DFT results

formula & symmetry & observed & method & result \\
\hline
LaN3 & C2/m & - & r2SCAN & average volume per atom 17 Å³/atom \\
zincblende ZnS & F-43m & band gap = 3.8 eV (zincblende, direct) & PW91 & calculated E_g^dir 2.190 eV \\
VAlLiF6 & P-31c & - & r²SCAN+U & maximum local magnetic moment 2.29 Bohr magnetons; volume magnetization μ_0M 0.00 T; energy of the lowest non-ferromagnetic order relative to the ferromagnetic state -0.7 meV per magnetic atom \\
PdSmP (0001) & P63/mmc & - & r2SCAN & electron work function 2.5 eV \\